Calculated properties

tetragonal MgGeO2 in P4/nmm was studied in rev-vdW-DF2, where its volume of the conventional unit cell (8 atoms) equals 107.7 Å³.
Within r2SCAN, monoclinic Li3ErSc2Se6 in C2/m is found to have a volume of the unit cell of 511.4 Å³ and a number of atoms in the cell of 24.
hexagonal Tb5Fe19B6 in P6/mmm was studied in PBE, where its volume of the conventional unit cell equals 379.2 Å³ and its number of atoms in the cell equals 30.
Within PBE, monoclinic Nb2CoGaS2 in Pm is found to have a volume of the unit cell (Z = 1) of 92.82 Å³ and a volume per atom of 15.47 Å³.
monoclinic AsOF in P21 was studied in r2SCAN+D3(BJ), where its conventional cell volume (6 atoms) equals 98.84 Å³.
Within r2SCAN, LiSc3O3N in Pm-3m is found to have a volume of the conventional unit cell (Z = 1) of 83.84 Å³ and a volume per atom of 10.48 Å³.
Within SevenNet-l3i5 (machine-learned potential), tetragonal Cs3Ag2Cl in P4/mmm is found to have a cell volume (6 atoms) of 258.8 Å³ and a volume per atom of 43.13 Å³.
Within PBEsol, SrPbCl4 in P4/mmm is found to have a unit cell volume of 165.2 Å³ and a number of formula units Z of 1.
Within PBEsol, NbRh3 in P63/mmc is found to have a volume of the unit cell (8 atoms) of 113.7 Å³.
Within HSEsol+SOC, monoclinic CsRbO2Cl in Cm is found to have a unit-cell volume (10 atoms) of 284.8 Å³ and a volume per atom of 28.48 Å³.
Within PBEsol, orthorhombic Mn2CoPtNi4 in Pmm2 is found to have a unit cell volume (8 atoms) of 90.67 Å³ and a volume per atom of 11.33 Å³.
Within AM05, hexagonal ZnTe in P63mc is found to have a unit-cell volume (4 atoms) of 113.1 Å³.